{"formula": "ordered Ge0.25Si0.75", "sg": "Pmma, #51", "case": "uniaxial strain ε = -1% along [100]", "xc": "CAM-B3LYP", "calculated band gap [eV]": 3.81}
{"formula": "Ti4PdIn", "sg": "P4/mmm", "xc": "r2SCAN", "calculated band gap [eV]": 0.00}
{"formula": "SrAg2F6", "sg": "Cmcm, #63", "xc": "HSE06", "calculated band gap [eV]": 2.95}
{"formula": "alpha-beryllium dihydride", "sg": "Ibam, #72", "xc": "revPBE+D3", "calculated band gap [eV]": 5.08}
{"formula": "ordered In0.125Ga0.875Se0.75S0.25", "sg": "P3m1, #156", "case": "at p = 0.5 GPa", "xc": "rVV10", "calculated band gap [eV]": 0.30}
{"formula": "CuTaMoO6", "sg": "C2, #5", "case": "non-spin-polarized", "xc": "r2SCAN", "calculated band gap [eV]": 0.35}
{"formula": "RbTl3Cl4", "sg": "Cmmm, #65", "xc": "HSE06", "calculated band gap [eV]": 3.41}
{"formula": "V5W4Mn", "sg": "P4/mmm, #123", "xc": "r2SCAN", "calculated band gap [eV]": 0.00}
{"formula": "RuAsO4", "sg": "I41md, #109", "xc": "HSE06", "calculated band gap [eV]": 0.78}
{"formula": "tricalcium orthophosphate", "sg": "P21/c, #14", "xc": "HSE06", "calculated band gap [eV]": 6.90}
{"formula": "InGaAlP3", "sg": "Cm", "case": "on the lattice of InGaAlAs3", "xc": "HSE06", "calculated band gap [eV]": 1.72}
{"formula": "CBr3F", "sg": "Pnma", "case": "at 6 GPa", "xc": "HSE06+D3(BJ)", "calculated band gap [eV]": 4.62}
{"formula": "Yb3Ga5O12", "sg": "Ia-3d", "xc": "HSE06+D3", "calculated band gap [eV]": 4.95}
{"formula": "CuNiRhF6", "sg": "P42nm, #102", "xc": "r2SCAN+U", "calculated band gap [eV]": 0.15}
{"formula": "AgCuCr4Se8", "sg": "F-43m", "xc": "HSE06", "calculated band gap [eV]": 0.00}
{"formula": "CaW2O6", "sg": "Imma, #74", "case": "non-spin-polarized", "xc": "HSE06", "calculated band gap [eV]": 0.00}